First-principles data

rhombohedral MoVInO7 (R-3) | r²SCAN | total spin moment per formula unit: 0.00 μB
tetragonal gallium sesquisulfide (I-4) | r2SCAN+rVV10 | net magnetic moment: 0.00 μB/formula unit
rhombohedral vanadium diselenide (R-3m) | r2SCAN+D3(BJ) | magnetic moment per formula unit: 1.06 μB
rhombohedral Ti7C4O6 (R-3m) | r2SCAN+rVV10 | magnetic moment per formula unit: 0.00 μB
tetragonal Co4Ni5V (P4/mmm) | PBEsol (remark: another spin order may be lower) | magnetic moment per formula unit: 8.03 μB
tetragonal PdTiZr2 (P4/mmm) | r²SCAN | net moment: 0.00 μB/formula unit
monoclinic Rb2Sb2Co2O7 (C2/m) | r²SCAN | net magnetic moment: 0.01 μB per formula unit
tetragonal Be2ZnMgTe4 (I-4) | r2SCAN+rVV10 | magnetic moment: 0.00 μB per formula unit
rhombohedral CuCa2Ge2As (R3m) | r²SCAN | magnetic moment per formula unit: 0.00 μB
orthorhombic Rh3NiO8 (Fmmm) | r2SCAN+U (remark: the magnetic order is undecided) | net magnetic moment: 2.93 μB per formula unit
rutile VO2 (P42/mnm) | WC | net moment: 1.00 μB/formula unit
trigonal VHf3P4 (P3m1) | LDA | magnetic moment: 0.00 μB per formula unit
orthorhombic In4PtCa (Cmcm) | r²SCAN | net magnetic moment: 0.00 μB per formula unit
monoclinic IrHfLaSrO6 (Pc) | r²SCAN | magnetic moment: 0.00 μB/formula unit
tetragonal lithium iron(III) oxide (I-42d) | r2SCAN+U | total magnetic moment: 0.00 μB/formula unit
orthorhombic PtNi4La (Cmmm) | PBEsol | total spin moment: 1.20 μB/formula unit
rhombohedral indium zinc sulfide (R3m) | r2SCAN+rVV10 | net magnetic moment: 0.00 μB/formula unit
orthorhombic Lu3SbO7 (Cmcm) | r2SCAN+rVV10 | magnetic moment per formula unit: 0.00 μB
tetragonal Fe2KAs2 (I4/mmm) | rev-vdW-DF2 (remark: other calculations of this phase find no net moment) | magnetic moment: 1.52 μB/formula unit
rhombohedral Ni2Co3 (R-3m) | N12 | total magnetization per formula unit: 5.89 μ_B
rhombohedral Tm4BS3 (R-3m) | r²SCAN (remark: 4f moments left out; the magnetic order is undecided) | net magnetic moment: 0.00 μB per formula unit
tetragonal InIrTi2 (P4/nmm) | PBEsol | magnetic moment: 0.00 μB/formula unit
hexagonal Mn6BGe2 (P-62m) | PBEsol | total magnetic moment: 7.08 μB/formula unit
Ag2CdSiSeS3 (Cm) | HSE06 | magnetic moment per formula unit: 0.00 μB
Rb3PbPu3S8 (R-3m) | r2SCAN+rVV10 | total spin moment: 13.00 μB per formula unit
Cs4Zr5O12 (R-3m) | r2SCAN+rVV10 | net magnetic moment: 0.00 μB/formula unit
ZnBeGaPN4 (Pc) | HSE06 | magnetic moment: 0.00 μB/formula unit
Sn3AsTe2 (P-3m1) | PBEsol | net moment: 0.00 μB/formula unit
cubic GaIrSi (F-43m) | PBE | total spin moment: 0.00 μB per formula unit
CaCoN (P4/nmm) | r²SCAN | net magnetic moment: 0.00 μB per formula unit
tetragonal neodymium cuprate (I4/mmm) | HSE06 (remark: other calculations of this phase find no net moment) | net magnetic moment: 5.50 μB per formula unit
AgAl2O4 (Pnnm) | r²SCAN | magnetic moment per formula unit: 0.00 μB